Computed values

According to r2SCAN, Sr8NiSn (P-6m2) has a unit cell volume (20 atoms) of 972.2 Å³.